Computed values

Formula & Space group & System & Theory & Remark & Result \\
\hline
Ag1 Br5 Ce1 Cs1 & C2/c, No. 15 & - & r2SCAN+U & - & E$_{form}$ -1.7 eV per atom \\
Ag1 Au1 Pd6 & C2/m, No. 12 & - & r²SCAN & - & avg. Bader charge (Pd) 0.00 e; avg. Bader charge (Ag) 0.15 e; avg. Bader charge (Au) -0.16 e \\
Ca1 O5 Si1 Sn1 & C2/c, No. 15 & - & PBE0 & - & clamped-ion dielectric permittivity ε(∞) 3.08 \\
Sr2EuCaMg2 & I4/mmm & - & MACE-MPA-0 (machine-learned potential) & not the ground state & E$_{form}$ 0.0 eV per atom \\
Rb2 S1 Sb2 Se3 & P1, No. 1 & arsenic incorporated on the selenium sublattice ($\mathrm{As_{Se}}$) (site 1 of 3), 1 out of 12 & PET-OMat-S (machine-learned potential) & - & substitutional energy 1.7 eV \\
P-3m1 Ta2C(0001) on Fm-3m Ar(111) & - & - & r2SCAN+rVV10 & - & shortest interatomic distance across the interface 4.17 Å; interface dipole Δ 0.216 eV \\
Cu1 Mn1 Pd1 Pt1 & F-43m, No. 216 & - & r²SCAN & metallic, and in good metals electrons carry most of the heat & bulk/shear modulus ratio 4.06; compressional wave velocity 4.30 km/s; sound velocity v$_{T}$ (shear mode) 1.85 km/s; average acoustic velocity 2.09 km/s; Debye temperature 258 K; minimum lattice thermal conductivity 0.76 W/(m K) \\
CuPt-ordered Ga$_{0.5}$Al$_{0.5}$As & - & - & r²SCAN & - & maximum thickness-shear electromechanical coupling coefficient k² 0.4 %; largest effective e$_{31}$ of a substrate-clamped film 0.16 C m⁻²; highest figure of merit for piezoelectric energy harvesting 0.2 GPa \\